Simulation summary

With r2SCAN+rVV10 with HSE06 band edges, we obtain for a C_Ge center in rhombohedral germanium telluride (in the growth that favours it most) a formation energy with Fermi level at valence band top (charge +2) of 4.69 eV, a formation energy with Fermi level at valence band top (charge +1) of 4.17 eV and a formation energy with Fermi level at valence band top (charge -1) of 4.77 eV.
Calculations on a B_Se center in BaB2Se4 (Cccm) (site 8l at 0.25 0.89 0, in the growth that favours it most) with r2SCAN+rVV10 with HSE06 band edges (remark: further charges may be stable) yield a formation energy with Fermi level at valence band top (charge +1) of 2.12 eV, a formation energy with Fermi level at valence band top (charge 0) of 3.77 eV, a formation energy with Fermi level at valence band top (charge -1) of 6.37 eV, a formation energy with Fermi level at valence band top (charge -2) of 9.37 eV and a formation energy with Fermi level at valence band top (charge -3) of 11.27 eV.
Calculations on a N_Se center in PtTeSe4 (C2/m) (site 4i at 0.13 0 0.35, in the growth that favours it most) with r2SCAN+rVV10 with HSE06 band edges yield a formation energy with Fermi level at valence band top (charge 0) of 3.38 eV and a formation energy with Fermi level at valence band top (charge -1) of 3.38 eV.
Calculations on N on P's site in marcasite-type FeP2 (Pnnm) (in the growth that favours it most) with r2SCAN with HSE06 band edges yield a formation energy with Fermi level at valence band top (charge +1) of 2.20 eV, a formation energy with Fermi level at valence band top (charge 0) of 2.90 eV and a formation energy with Fermi level at valence band top (charge -2) of 6.11 eV.
Calculations on interstitial Te in YAgTe2 (P-421m) (in the growth that favours it most) with r2SCAN+rVV10 with HSE06 band edges yield a formation energy with Fermi level at valence band top (charge +4) of 2.44 eV, a formation energy with Fermi level at valence band top (charge +3) of 1.89 eV, a formation energy with Fermi level at valence band top (charge +2) of 1.54 eV, a formation energy with Fermi level at valence band top (charge 0) of 1.47 eV, a formation energy with Fermi level at valence band top (charge -1) of 2.60 eV and a formation energy with Fermi level at valence band top (charge -2) of 4.02 eV.
With r2SCAN with HSE06 band edges, we obtain for O on F's site in SrZnF4 (I41/a) (in the growth that favours it most) a formation energy with Fermi level at valence band top (charge +2) of -0.87 eV, a formation energy with Fermi level at valence band top (charge 0) of 1.98 eV and a formation energy with Fermi level at valence band top (charge -1) of 5.50 eV.
With r2SCAN with HSE06 band edges, we obtain for Li on Mg's site in Mg3ZnO4 (Cmmm) (site 2a at 0 0 0, in the growth that favours it most) (remark: further charges may be stable) a formation energy with Fermi level at valence band top (charge +1) of 1.67 eV, a formation energy with Fermi level at valence band top (charge 0) of 1.03 eV and a formation energy with Fermi level at valence band top (charge -1) of 2.21 eV.
With r2SCAN with HSE06 band edges, we obtain for a P_Si center in barium tetragermanate-type BaSi4O9 (P321) (site 6g at 0.15 0.66 0.41, in the growth that favours it most) a formation energy with Fermi level at valence band top (charge +1) of -2.38 eV, a formation energy with Fermi level at valence band top (charge 0) of 3.21 eV and a formation energy with Fermi level at valence band top (charge -1) of 7.61 eV.
With r2SCAN with HSE06 band edges, we obtain for a K_Ba center in BaCl2·H2O (Pnma) (in the growth that favours it most) (remark: further charges may be stable) a formation energy with Fermi level at valence band top (charge 0) of 1.34 eV and a formation energy with Fermi level at valence band top (charge -1) of 2.93 eV.
Calculations on H on N's site in Ta3N5 (Cmcm) (site 8f at 0 0.05 0.12, in equilibrium with the phases into which the crystal would decompose) with r2SCAN with HSE06 band edges (remark: further charges may be stable) yield a formation energy with Fermi level at valence band top (charge +2) of -1.98 eV, a formation energy with Fermi level at valence band top (charge +1) of 0.24 eV and a formation energy with Fermi level at valence band top (charge 0) of 2.47 eV.
Calculations on a Sb_Sn center in Bi12SnO20 (I23) (in the growth that favours it most) with r2SCAN with HSE06 band edges yield a formation energy with Fermi level at valence band top (charge +1) of -2.35 eV.
Calculations on a Be_Cu center in Cu2BeSiTe4 (I-42m) (in the growth that favours it most) with r2SCAN+rVV10 with HSE06 band edges yield a formation energy with Fermi level at valence band top (charge +1) of 0.24 eV and a formation energy with Fermi level at valence band top (charge 0) of 1.03 eV.
Calculations on a La_Ca center in Ca3In2As4 (Pnnm) (site 4g at 0.28 0.2 0, in the growth that favours it most) with r2SCAN+rVV10 with HSE06 band edges yield a formation energy with Fermi level at valence band top (charge +1) of 0.09 eV and a formation energy with Fermi level at valence band top (charge 0) of 0.96 eV.
With r2SCAN+rVV10 with HSE06 band edges, we obtain for N on S's site in orthorhombic PdS2 (Pbca) (in the growth that favours it most) a formation energy with Fermi level at valence band top (charge 0) of 3.40 eV and a formation energy with Fermi level at valence band top (charge -1) of 3.58 eV.
Calculations on Cl on O's site in Ca2Zr3O8 (C2/m) (site 4i at 0.4 0 0.57, in the growth that favours it most) with r2SCAN with HSE06 band edges (remark: further charges may be stable) yield a formation energy with Fermi level at valence band top (charge +1) of -3.26 eV, a formation energy with Fermi level at valence band top (charge 0) of 1.39 eV and a formation energy with Fermi level at valence band top (charge -1) of 7.16 eV.
Calculations on a Mg_Al center in BaAlNbO5 (C2/c) (in the growth that favours it most) with r2SCAN with HSE06 band edges (remark: further charges may be stable) yield a formation energy with Fermi level at valence band top (charge -1) of 2.86 eV.